First-principles data

According to DFT (r2SCAN), ordered Mg0.5Zn0.5Hf2 (P4/mmm) has a Hf 5d orbital occupancy per atom of 3.2, a DOS-weighted average of E − E_F over occupied Hf 5d states of -1.79 eV, a Zn 3d orbital occupancy per atom of 9.9 and a DOS-weighted average of E − E_F over occupied Zn 3d states of -7.45 eV.
At the DFT (r2SCAN) level, Tl2I3O9 (P-1) shows a Tl 6s orbital occupancy per atom of 1.6, a Tl 6s-band center vs. VBM (occupied states) of -2.69 eV, a Tl 6p orbital occupancy per atom of 0.6, a Tl 6p-band center vs. VBM (occupied states) of -3.30 eV, an I 5p orbital occupancy per atom of 2.2 and an I 5p-band center vs. VBM (occupied states) of -5.21 eV.
According to DFT (r2SCAN), La2ZrPt3Ge4 (P-4m2) has a Pt 5d orbital occupancy per atom of 8.9, a DOS-weighted average of E − E_F over occupied Pt 5d states of -3.80 eV, a Ge 4s orbital occupancy per atom of 1.4, a DOS-weighted average of E − E_F over occupied Ge 4s states of -8.88 eV, a Ge 4p orbital occupancy per atom of 2.8 and a DOS-weighted average of E − E_F over occupied Ge 4p states of -3.24 eV.
At the DFT (r2SCAN) level, Ni3GaSn5 intermetallic (C2/m) shows a Sn 5s orbital occupancy per atom of 1.6, a DOS-weighted average of E − E_F over occupied Sn 5s states of -7.38 eV, a Sn 5p orbital occupancy per atom of 2.5 and a DOS-weighted average of E − E_F over occupied Sn 5p states of -3.32 eV.
At the DFT (r2SCAN) level, Au2Al2Sn (P63/mmc) shows an Au 5d orbital occupancy per atom of 9.5, a DOS-weighted average of E − E_F over occupied Au 5d states of -5.99 eV, an Al 3p orbital occupancy per atom of 2.1, a DOS-weighted average of E − E_F over occupied Al 3p states of -4.19 eV, a Sn 5s orbital occupancy per atom of 1.5 and a DOS-weighted average of E − E_F over occupied Sn 5s states of -7.34 eV.
At the DFT (r2SCAN) level, the zinc tin fluoride ZnSnF4 (P1) shows a Zn 3d orbital occupancy per atom of 10, a Zn 3d-band center vs. VBM (occupied states) of -4.21 eV, a Sn 5s orbital occupancy per atom of 1.7, a Sn 5s-band center vs. VBM (occupied states) of -3.32 eV, a Sn 5p orbital occupancy per atom of 0.9 and a Sn 5p-band center vs. VBM (occupied states) of -3.47 eV.
According to DFT (r2SCAN), LaMg4In15 intermetallic (P4/mmm) has a La 5d orbital occupancy per atom of 2.5, a DOS-weighted average of E − E_F over occupied La 5d states of -2.24 eV, a La 4f orbital occupancy per atom of 0.1, a DOS-weighted average of E − E_F over occupied La 4f states of -1.21 eV, an In 5s orbital occupancy per atom of 1.3 and a DOS-weighted average of E − E_F over occupied In 5s states of -5.02 eV.
At the DFT (r2SCAN) level, the scandium hafnium niobium nitride ScHf2NbN4 (P2/m) shows a Sc 3d orbital occupancy per atom of 1.6, a DOS-weighted average of E − E_F over occupied Sc 3d states of -4.30 eV, a Hf 5d orbital occupancy per atom of 2.3, a DOS-weighted average of E − E_F over occupied Hf 5d states of -5.07 eV, a Nb 4d orbital occupancy per atom of 3.6 and a DOS-weighted average of E − E_F over occupied Nb 4d states of -3.68 eV.
At the r2SCAN+rVV10 level, Zn(N3)2 (P21/c) shows a Zn 3d orbital occupancy per atom of 9.9, a Zn 3d-band center vs. VBM (occupied states) of -5.11 eV, a N 2p orbital occupancy per atom of 3.3 and a N 2p-band center vs. VBM (occupied states) of -4.63 eV.
At the DFT (r2SCAN) level, Sr2Zn2O2TeS (P3m1) shows a Te 5p orbital occupancy per atom of 5.2, a Te 5p-band center vs. VBM (occupied states) of -2.50 eV, a S 3p orbital occupancy per atom of 5.3 and a S 3p-band center vs. VBM (occupied states) of -3.49 eV.
According to r2SCAN+rVV10, the barium silver iodide Ba4AgI5 (Immm) has an Ag 4d orbital occupancy per atom of 9.9, a DOS-weighted average of E − E_F over occupied Ag 4d states of -5.06 eV, a Ba 5p orbital occupancy per atom of 6.0, a DOS-weighted average of E − E_F over occupied Ba 5p states of -15.17 eV, an I 5p orbital occupancy per atom of 5.7 and a DOS-weighted average of E − E_F over occupied I 5p states of -4.65 eV.
According to r2SCAN+rVV10, the barium silver telluride Ba2AgTe (Cmcm) has a Ba 5p orbital occupancy per atom of 6.0, a DOS-weighted average of E − E_F over occupied Ba 5p states of -14.65 eV, an Ag 4d orbital occupancy per atom of 9.9, a DOS-weighted average of E − E_F over occupied Ag 4d states of -4.96 eV, a Te 5s orbital occupancy per atom of 1.9 and a DOS-weighted average of E − E_F over occupied Te 5s states of -11.54 eV.